{"formula": "NbMnSn₄", "sg": "P6₂22", "xc": "r2SCAN with spin–orbit coupling", "magnetic anisotropy constant K [MJ/m³]": 0.95, "magnetic anisotropy energy (MAE) [meV per magnetic atom]": 0.78, "μ₀H_K [T]": 7.9, "κ (magnetic hardness)": 3.60, "theoretical (BH)_max [kJ/m³]": 18, "net spin magnetization [T]": 0.30}
{"formula": "NaAg2CeCl6", "sg": "P21/c", "xc": "r2SCAN+U", "mean atomic volume [A^3/atom]": 25.6}
{"formula": "Ba₂GeSiP₄", "sg": "P4₂/nnm", "xc": "r2SCAN", "enthalpy of formation [eV atom⁻¹]": -0.55}
{"formula": "Y₂Mn₂O₃Se₂", "sg": "I4/mmm", "xc": "r2SCAN", "K_0 [GPa]": 90}
{"formula": "CaZnSeTe", "sg": "R3m", "xc": "HSE06", "enthalpy of formation [eV atom⁻¹]": -1.05}
{"formula": "Na₂NpGeO₆", "sg": "P4₂/m", "xc": "r2SCAN+U", "mean atomic volume [A^3/atom]": 13.8}
{"formula": "CaZr₂Zn₃", "sg": "P4/mmm", "xc": "r2SCAN", "real part ε_1 of the complex permittivity for 633 nm light": 2.4, "imaginary permittivity ε″ at 633 nm": 19}
{"formula": "4H-SiC covered by B₀.₅Ti₀.₅O₁.₅N₀.₁₇", "xc": "r2SCAN with hybrid band edges", "remark": "a learned potential made the glass; this method failed a lab check: barrier for electrons", "conduction band offset (B₀.₅Ti₀.₅O₁.₅N₀.₁₇ relative to 4H-SiC) [eV]": 0.152}
{"formula": "Pd₄AuIn", "sg": "C2/m", "xc": "r2SCAN", "number of electrons in occupied 4d states per Pd atom": 9.4, "mean energy of the filled palladium 4d states measured from the Fermi level [eV]": -2.39, "number of electrons in occupied 5d states per Au atom": 9.7, "mean energy of the filled gold 5d states measured from the Fermi level [eV]": -4.35, "number of electrons in occupied 5s states per In atom": 1.1, "mean energy of the filled indium 5s states measured from the Fermi level [eV]": -6.42}
{"formula": "YInO3", "sg": "P63cm", "case": "(10-10) surface, ending in O over YInO, O and YInO3", "xc": "r2SCAN", "azimuthally averaged tensile surface stress [N/m]": 0.8}
{"formula": "2H delafossite AgInO₂", "case": "electrons in the conduction band", "xc": "r2SCAN with spin–orbit coupling", "remark": "The undoped crystal's own electrons and holes change the coefficient by 10 μV/K or more up to 10¹⁹ per cm³ at 900 K, and the second set's often at heavier doping and lower temperature too. Those values hang on the gap, and on giving electrons and holes the same relaxation time. r2SCAN usually makes a gap too narrow. HSE06 gives these bands a gap of 1.64 eV", "absolute Seebeck coefficient S(T = 300 K) at doping level N = 1e+18 cm⁻³ [μV/K]": -350, "absolute Seebeck coefficient S(T = 300 K) at doping level N = 1e+19 cm⁻³ [μV/K]": -165, "absolute Seebeck coefficient S(T = 300 K) at doping level N = 1e+20 cm⁻³ [μV/K]": -48}
{"formula": "FeCo₃B₂", "sg": "Fmm2", "xc": "HSEsol", "mean atomic volume [A^3/atom]": 8.7}